We ran DFT-PBEsol on orthorhombic CdCu<sub>2</sub>SiTe<sub>4</sub> (Ama2, orthorhombic) (+6.75% shear deformation between [100] and [010]) (remark: doubtful: the gap is so narrow that the bands may be inverted) and found that its hole mass (harmonic mean over directions) is 0.123 m_e.
When monoclinic C<sub>6</sub>H<sub>4</sub>Te<sub>4</sub> (P2<sub>1</sub>/c, monoclinic) is calculated with DFT (LDA), the hole mass (harmonic mean over directions) is 0.760 m_e.
When rhombohedral indium aluminum arsenide In<sub>3</sub>Al<sub>4</sub>As<sub>7</sub> (R3m, rhombohedral) is calculated with DFT-PBEsol, the hole mass (harmonic mean over directions) is 0.126 m_e.
When monoclinic lanthanum yttrium aluminum oxide LaY<sub>4</sub>AlO<sub>9</sub> (Cm, monoclinic) is calculated with TASK (remark: doubtful), the hole mass (harmonic mean over directions) is 2.061 m_e.
When trigonal BeNa<sub>2</sub>GeSb<sub>2</sub> (P3m1, trigonal) is calculated with SCAN, the hole mass (harmonic mean over directions) is 0.162 m_e.
We ran r²SCAN+D3(BJ) on Mg2GaPN4 (Pmn21) (remark: doubtful) and found that its hole mass (harmonic mean over directions) is 1.556 m_e.
When Cd3Zn3S2Se4 (P3m1) is calculated with DFT-PBEsol, the hole mass (harmonic mean over directions) is 0.258 m_e.
We ran DFT (r2SCAN) on monoclinic strontium thallium tantalum oxide Sr<sub>2</sub>TlTaO<sub>6</sub> (C2/m, monoclinic) (remark: doubtful) and found that its hole mass (harmonic mean over directions) is 0.646 m_e.
We ran r²SCAN+rVV10 on rhombohedral yttrium indium gallium nitride Y<sub>2</sub>In<sub>2</sub>GaN<sub>5</sub> (R-3m, rhombohedral) and found that its hole mass (harmonic mean over directions) is 0.672 m_e.
When tetragonal Al<sub>2</sub>In<sub>2</sub>CaSrTe<sub>8</sub> (P422, tetragonal) is calculated with mBJ, the hole mass (harmonic mean over directions) is 0.633 m_e.
When trigonal yttrium thallium tin iodide YTlSnI<sub>6</sub> (P312, trigonal) is calculated with BLYP (remark: doubtful), the hole mass (harmonic mean over directions) is 2.369 m_e.
We ran DFT (r2SCAN) on orthorhombic Ga<sub>2</sub>La<sub>2</sub>O<sub>2</sub>Se<sub>3</sub>S (Pmc2<sub>1</sub>, orthorhombic) (remark: doubtful) and found that its hole mass (harmonic mean over directions) is 0.540 m_e.